According to r²SCAN with hybrid band edges, the GaN–amorphous Hf0.8B0.2O1.16N0.5 interface (remark: a learned potential made the glass) has a valence band offset of GaN with respect to Hf0.8B0.2O1.16N0.5 of 0.09 eV.
According to r²SCAN with dielectric-dependent hybrid r²SCAN band edges, the GaAs(001)–amorphous Si3N4 interface (remark: not checked against measurements) has a valence band offset of GaAs with respect to Si3N4 of 1.19 eV and a barrier from the valence band of GaAs to the conduction band of Si3N4 of 3.62 eV.
At the r²SCAN+rVV10 with HSE06 band edges level, Fm-3m Co2FeAl(111) on R-3m Ge4As2Te7(0001) (remark: this method failed a lab check: a barrier's change between two metals on one substrate) shows a Schottky barrier to the valence band of 0.22 eV.
At the r²SCAN with HSE06 band edges level, a BaPt/amorphous HfO2 gate stack (remark: a learned potential made the glass; doubtful) shows a Schottky barrier to the valence band of 4.613 eV.
At the r²SCAN with HSE06 band edges level, largely disordered PbRu on amorphous HfO2 with 7 O/nm² between them (remark: a learned potential made the glass; doubtful) shows a Schottky barrier to the valence band of 3.019 eV.
According to r²SCAN with HSE06 band edges, crystalline Mo3AlC4 on amorphous ZrO2 with 7 O/nm² between them (remark: a learned potential made the glass; doubtful) has a Schottky barrier to the valence band of 3.889 eV.